Calculated properties

- Fe2Co3Ge (P-3m1): r²SCAN net magnetic moment 10.97 μB/formula unit
- SY₇ (Cmcm, #63): r²SCAN net magnetic moment 0.00 μB/formula unit
- W2MoO2Br11 (P1): r²SCAN+rVV10 net magnetic moment 0.00 μB/formula unit
- AsMnPV (P3m1, #156): optB86b-vdW (remark: another spin order may be lower) net magnetic moment 1.58 μB/formula unit
- FePPt (P4/nmm, #129): r²SCAN net magnetic moment 0.00 μB/formula unit
- Gd2Co2Si3Ge3 (C2): PBEsol+SOC (remark: another spin order may be lower) net magnetic moment 13.59 μB/formula unit
- Tl2PdI4 (P4/mmm): r²SCAN+rVV10 net magnetic moment 0.00 μB/formula unit
- MgFeGe(PO4)3 (R3c): r²SCAN+U net magnetic moment 0.00 μB/formula unit